Computed values

Task: estimate the r²SCAN+rVV10 result for TiBeAs (P4/nmm).
Answer: unit cell volume (Z = 2) 80.88 Å³

Task: estimate the PBEsol result for P$_2$O$_3$ (Fdd2) (remark: doubtful).
Answer: unit cell volume 721.3 Å³ and number of formula units Z 8

Task: estimate the PET-OMAD-S (machine-learned potential) result for Mg$_2$HfGa$_5$ (I4/mmm).
Answer: unit cell volume (Z = 2) 274.7 Å³

Task: estimate the PBE result for BaAuTl$_3$ (I4mm).
Answer: unit cell volume 316.9 Å³, number of atoms in the cell 10 and volume per atom 31.69 Å³

Task: estimate the PET-MAD-S 1.6 (machine-learned potential) result for BaRa$_2$In$_3$Si$_3$H$_3$ (R3).
Answer: unit cell volume (hexagonal axes, Z = 3) 895.9 Å³ and volume per atom 24.89 Å³

Q: What does PET-OMat-S (machine-learned potential) give for BN (F-43m)?
A: The unit cell volume is 47.53 Å³ and the number of formula units Z is 4.

Task: estimate the r²SCAN+U result for KWO$_3$ (Pm-3m).
Answer: unit cell volume (Z = 1) 60.90 Å³ and volume per atom 12.18 Å³

Q: What does r²SCAN give for Hg$_4$STe$_3$ (Cm)?
A: The unit cell volume (16 atoms) is 530.3 Å³.

Task: estimate the r²SCAN result for La2CoIrO6 (P21/c).
Answer: unit cell volume 249.0 Å³ and number of formula units Z 2

Q: What does PBEsol give for Ag$_2$InGaSe$_4$ (I-4)?
A: The unit cell volume (16 atoms) is 413.3 Å³.

Task: estimate the GFN1-xTB (tight binding) result for In$_5$PAs$_4$ (I-4m2).
Answer: unit cell volume 555.4 Å³, number of formula units Z 2 and volume per atom 27.77 Å³

Q: What does PBE give for SnGe (P6$_3$/mmc)?
A: The unit cell volume is 100.6 Å³ and the number of formula units Z is 2.

Q: What does PBEsol give for TaRh$_2$ (Cmmm)?
A: The unit cell volume (12 atoms) is 176.2 Å³.

Q: What does rVV10 give for PbSH$_2$ (Cm)?
A: The unit cell volume is 167.2 Å³, the number of formula units Z is 2 and the volume per atom is 20.89 Å³.

Q: What does r²SCAN+rVV10 give for Sr$_2$CePaP$_4$ (P2/m)?
A: The unit cell volume is 211.2 Å³, the number of atoms in the cell is 8 and the volume per atom is 26.40 Å³.

Task: estimate the r²SCAN+D4 result for Ca3SiO (Imma).
Answer: unit cell volume (Z = 4) 411.8 Å³